Simulation summary

r2SCAN+rVV10 run on PbPdCl4 (space group I-4m2) finished: mean Bader basin volume (Pb) = 22.9 Å³, mean Bader basin volume (Pd) = 22.0 Å³, mean Bader basin volume (Cl) = 28.9 Å³
r²SCAN run on CdY6Si2S14 (space group P3) finished: mean Bader basin volume (Y) = 14.6 Å³, mean Bader basin volume (Cd) = 15.2 Å³, mean Bader basin volume (Si) = 5.3 Å³, mean Bader basin volume (S) = 26.5 Å³